DFT results

* Ga1 Sb1 Te1 (space group R-3m): r2SCAN+rVV10 unit cell volume (hexagonal axes, 18 atoms) 576.4 Å³, volume per atom 32.02 Å³
* Ba1 Pd1 (space group P6_3/mmc): MACE-MPA-0 (machine-learned potential) unit cell volume 130.4 Å³, number of atoms in the cell 4
* Ba2 Ga1 O4 (space group I4/mmm): HSEsol unit cell volume 206.2 Å³, number of formula units Z 2
* Ni1 Pt1 Ru2 (space group P4mm): MACE-MPA-0 (machine-learned potential) unit cell volume 54.81 Å³, number of atoms in the cell 4
* Co2 Cu5 (space group R-3m): PET-OMat-S (machine-learned potential) unit cell volume (hexagonal axes) 241.7 Å³, number of formula units Z 3
* I4 Tl1 V1 (space group P-1): r2SCAN+U+rVV10 unit cell volume (6 atoms) 223.1 Å³
* CsNaPtP2 (space group Cmcm): r2SCAN+rVV10 unit cell volume (20 atoms) 497.8 Å³
* Be1 Cu2 Si1 Te4 (space group I-42m): DFT (r2SCAN) unit cell volume 401.6 Å³, number of formula units Z 2